First-principles data

MACE-MPA-0 (machine-learned potential) gives B2 MgY a conventional cell volume of 55.18 Å³ and a number of formula units Z of 1.
DFT-PBEsol gives AsMn3Ni3P2 [No. 174] a conventional cell volume of 102.6 Å³, a number of formula units Z of 1 and a volume per atom of 11.40 Å³.
DFT-r2SCAN predicts that bcc cobalt has a conventional cell volume of 21.94 Å³ and a number of atoms in the cell of 2.
DFT-r2SCAN predicts that hollandite Mn4NaO8 has a conventional cell volume of 270.7 Å³, a number of formula units Z of 2 and a volume per atom of 10.41 Å³.
DFT-PBEsol predicts that CPbV3 [No. 63] has a conventional cell volume of 280.6 Å³ and a number of formula units Z of 4.
PET-OMat-S (machine-learned potential) gives ordered Cd0.25Hg0.25Zn0.5S [No. 1] a conventional cell volume of 371.0 Å³ and a number of atoms in the cell of 16.
PBE+D3(BJ) gives ZrReS4 [P-6m2] a conventional cell volume (Z = 1) of 116.1 Å³ and a volume per atom of 19.36 Å³.
r²SCAN+D4 predicts that gallium fluoride [No. 148] has a conventional cell volume (hexagonal axes, Z = 6) of 304.3 Å³.
DFT-r2SCAN gives SrAgP [P63/mmc] a conventional cell volume (Z = 2) of 139.9 Å³.
PET-OMat-S (machine-learned potential) gives Ni7Cu3 [C2/m] a conventional cell volume of 220.2 Å³ and a number of formula units Z of 2.
DFT-r2SCAN gives Ba3SrSn2O8 [Cm] a conventional cell volume of 450.7 Å³ and a number of formula units Z of 2.
DFT-r2SCAN gives BaCrF7 [No. 14] a conventional cell volume (Z = 4) of 564.5 Å³ and a volume per atom of 15.68 Å³.
DFT-r2SCAN gives Cu3Dy2Ga [No. 8] a conventional cell volume of 215.6 Å³ and a number of atoms in the cell of 12.
DFT-PBE predicts that Ga2TeS [Pmn21] has a conventional cell volume of 229.5 Å³ and a number of formula units Z of 2.
rigid-ion Morse (force field) gives Ge3O8Si [No. 12] a conventional cell volume of 219.3 Å³ and a number of formula units Z of 2.
r²SCAN+rVV10 predicts that TlCuPaTe4 [P21/m] has a conventional cell volume (14 atoms) of 416.4 Å³.